r2SCAN with spin–orbit coupling run on Ba3H5Cl (#63) finished: valence-band spin splitting = 0.00 meV, valence-band spin-splitting coefficient α = 0.00 eV Å, magnitude of the conduction-band spin splitting = 0.00 meV, spin-splitting parameter α of the conduction band = 0.00 eV Å
r2SCAN meta-GGA run on Pd6Ag2P (#225) finished: number of electrons in occupied 4d states per Pd atom = 9.3, Pd 4d-band center vs. E_F (occupied states) = -2.76 eV, number of electrons in occupied 4d states per Ag atom = 9.9, Ag 4d-band center vs. E_F (occupied states) = -3.89 eV, number of electrons in occupied 3p states per P atom = 3.2, P 3p-band center vs. E_F (occupied states) = -5.94 eV
DFT (PBEsol) run on SrMg2Si2O7 (Imm2) finished: isotropic shear modulus μ (Hill approximation) = 68.98 GPa, Hill Young's modulus E_H = 176.8 GPa, ν_VRH = 0.281, longitudinal sound speed in the polycrystalline material = 7.660 km s⁻¹, v_t (polycrystal) = 4.227 km s⁻¹
r2SCAN meta-GGA run on MgGaAlS4 (#82), at 300 K finished: κ_L = 12 W/m-K, k_L (no isotope scattering) = 12 W/m-K, polycrystalline lattice thermal conductivity (100 nm grain size) = 5.8 W/m-K, thermal diffusivity of the lattice = 7.3 mm²/s, ρc_v = 1.61 MJ/(m³ K), heat-capacity-weighted phonon–phonon linewidth in per cent of frequency = 0.75
r2SCAN+rVV10 with HSE06 band edges run on D0a Cu3Al (100) contact to tetragonal AgTaF6 (102) (remark: this method failed a lab check: a barrier's change between two metals on one substrate) finished: n-type Schottky barrier height = 2.63 eV, p-type Schottky barrier height = 2.57 eV
r2SCAN meta-GGA run on Ca2ScTaO6 (P21/c) finished: energy above the ground-state hull = 0.0 meV atom⁻¹, cohesive energy = 6.82 eV per atom, ρ = 5.48 g/cm3, spin-orbit-corrected formation energy per atom = -3.501 eV per atom
r2SCAN meta-GGA run on Sc4PS4 (I4/m) finished: bare intraband plasma frequency ħω_p = 3.01 eV, position of the lowest plasmon resonance = 1.05 eV, energy width of the transparent range above the plasmon = 0.00 eV, solar absorptance α_s (opaque) = 68 %, luminous transmittance of a 10 nm thick film = 52 %, spectral extent of optical hyperbolicity = 0.00 eV
r2SCAN meta-GGA run on V3W (P4/mmm) finished: DOS(E_F) (with SOC) = 1.22 per eV per atom, cohesive energy with SOC = 5.41 eV per atom
HSE06 hybrid DFT run on aluminium nitride, Al vacancy complexed with a Sc-on-Al substitution (remark: Sc_Al–v_Al can rearrange into a lower defect; v_Al can rearrange into a lower defect) finished: binding energy E_b for (Sc_Al–V_Al) (q = +1) formed from Sc_Al (q = 0) + V_Al (q = +1) (positive means attraction) = -0.04 eV, binding energy E_b for (Sc_Al–V_Al) (q = 0) formed from Sc_Al (q = 0) + V_Al (q = 0) (positive means attraction) = 0.05 eV, binding energy E_b for (Sc_Al–V_Al) (q = -1) formed from Sc_Al (q = 0) + V_Al (q = -1) (positive means attraction) = 0.29 eV, binding energy E_b for (Sc_Al–V_Al) (q = -2) formed from Sc_Al (q = 0) + V_Al (q = -2) (positive means attraction) = 0.25 eV, binding energy E_b for (Sc_Al–V_Al) (q = -3) formed from Sc_Al (q = 0) + V_Al (q = -3) (positive means attraction) = 0.33 eV
r2SCAN+DMFT at 600 K with a fixed double counting, paramagnetic run on Heusler Fe2VSi, double counting: fixed, kelvin: 600 finished: charge gap of the paramagnetic DMFT solution = 0.0 eV
r2SCAN meta-GGA run on ZrAg2 (#139), (1 0 1) surface plane, outermost layer a half layer of Zr, subsurface Ag finished: vacuum work function = 3.65 eV
r2SCAN meta-GGA run on CsRbPd2O4 (Amm2) finished: net magnetization = 0.13 T, spin polarization of the density of states at the Fermi level = -100 %